First-principles data

According to PET-OMAD-S (machine-learned potential), the cadmium arsenide CdAs [Fm-3m] has a unit-cell volume (Z = 4) of 172.5 Å³ and a volume per atom of 21.56 Å³.
At the DFT-PBE level, alunite (Al3H6KO14S2) shows a cell volume V (hexagonal axes) of 768.3 Å³, a number of formula units Z of 3 and a volume per atom of 9.850 Å³.
According to r2SCAN+rVV10, InMo2N3 [P-6m2] has a unit-cell volume (Z = 1) of 70.38 Å³.
At the r2SCAN+D3(BJ)-ATM level, Bi2GeMg [I-42d] shows a unit cell volume (16 atoms) of 542.7 Å³.
According to DFT-r2SCAN, Fe4Co2PdNi [Amm2] (remark: doubtful: it relaxed to a cell whose proportions differ from the given one's by over 8%) has a unit cell volume of 194.1 Å³ and a number of atoms in the cell of 16.
According to MACE-MPA-0 (machine-learned potential), Hf4V4Si3Ge [Amm2] has a unit cell volume (24 atoms) of 386.1 Å³.
At the PBE+D3 level, AlB7N8 [P-6m2] shows a volume of the conventional unit cell (16 atoms) of 162.0 Å³.
At the DFT-HSE06 level, Cu2Al2Si3P4Se4 [P-4] shows a volume of the unit cell of 306.9 Å³ and a number of atoms in the cell of 15.
At the DFT-PBEsol level, B3P2Sb [Imm2] shows a unit cell volume of 160.3 Å³, a number of atoms in the cell of 12 and a volume per atom of 13.36 Å³.
According to DFT-PBEsol, Cs2H6KN3 [Cm] has a conventional cell volume (Z = 2) of 397.6 Å³.
According to DFT-r2SCAN, AgLa2LiO2S2 [P-4m2] has a volume of the conventional unit cell (8 atoms) of 146.1 Å³.
At the PBEsol+D3 level, chalcopyrite CuBSe2 [I-42d] shows a cell volume V of 264.3 Å³, a number of atoms in the cell of 16 and a volume per atom of 16.52 Å³.
At the DFT-r2SCAN level, Ge3N2Th4 [C2/m] shows a volume of the conventional unit cell of 433.8 Å³, a number of atoms in the cell of 18 and a volume per atom of 24.10 Å³.
At the SevenNet-0 (machine-learned potential) level, BrKO3 [R3m] shows a volume of the conventional unit cell (hexagonal axes, Z = 3) of 277.7 Å³.
At the DFT-r2SCAN level, the yttrium cobalt ruthenium phosphide Y2CoRu3P4 [C222] shows a conventional cell volume of 301.2 Å³ and a number of atoms in the cell of 20.
According to r2SCAN+D3(BJ)-ATM, the copper indium tungsten oxide CuInW2O8 [C2/c] has a cell volume of 551.5 Å³, a number of formula units Z of 4 and a volume per atom of 11.49 Å³.
At the DFT-r2SCAN level, B20 cobalt monosilicide shows a conventional cell volume of 84.24 Å³ and a number of formula units Z of 4.
According to DFT-r2SCAN, the Zr-Ir-Ni-Zn compound Zr3IrNi2Zn3 [P-62m] has a conventional cell volume (Z = 1) of 142.9 Å³ and a volume per atom of 15.88 Å³.
At the DFT-HSE06 level, La4SnAsTe2 [P2/m] shows a unit-cell volume (8 atoms) of 266.4 Å³ and a volume per atom of 33.30 Å³.
At the DFT-HSE06 level, the indium gallium nitride InGa3N4 [Cm] shows a unit cell volume of 197.4 Å³, a number of formula units Z of 2 and a volume per atom of 12.34 Å³.
At the SevenNet-0 (machine-learned potential) level, the Cu-In compound Cu5In3 [P-6m2] shows a unit cell volume (Z = 1) of 131.1 Å³ and a volume per atom of 16.38 Å³.
At the DFT-r2SCAN level, Sc4Si3 [C2/c] shows a cell volume (Z = 20) of 2677 Å³.
At the PBE0 level, skutterudite rhodium triantimonide shows a volume of the conventional unit cell of 790.7 Å³ and a number of atoms in the cell of 32.
At the SCAN level, calcium titanate [P4mm] shows a unit-cell volume (5 atoms) of 58.28 Å³ and a volume per atom of 11.66 Å³.